TaPt3 on ZnTe(110)
functional: DFT (r2SCAN)
interface energy E_int: 1.25 J m⁻²

V3Pd on CdS(0001)
functional: DFT (r2SCAN)
interface energy E_int: -0.05 J m⁻²

Ti on AlGaN2(000-1)
functional: DFT (r2SCAN)
interface energy E_int: -2.35 J m⁻²

c-BN(001) with a Nb₃Pt overlayer
functional: DFT (r2SCAN)
interface energy E_int: 2.95 J m⁻²

Ge(110) with an YIn overlayer
functional: DFT (r2SCAN)
interface energy E_int: -0.77 J m⁻²

ZnO(0001̄) with a Hf₅Sn₃ overlayer
functional: DFT (r2SCAN)
interface energy E_int: -3.20 J m⁻²

GaSb(100) with an Al overlayer
functional: DFT (r2SCAN)
interface energy E_int: 0.851 J m⁻²

TiCu2Al on α-Ga2O3(0001)
functional: DFT (r2SCAN)
interface energy E_int: -1.83 J m⁻²

N-terminated diamond(110) with a Mg₂La overlayer
functional: DFT (r2SCAN)
interface energy E_int: 4.26 J m⁻²

ZnS(001) with a ScB₁₂ overlayer
functional: DFT (r2SCAN)
interface energy E_int: 1.33 J m⁻²

AlGaN₂(101̄0) with a V₂Ga₅ overlayer
functional: DFT (r2SCAN)
interface energy E_int: 1.90 J m⁻²

AlN(0001̄) with a PdCu overlayer
functional: DFT (r2SCAN)
interface energy E_int: 2.36 J m⁻²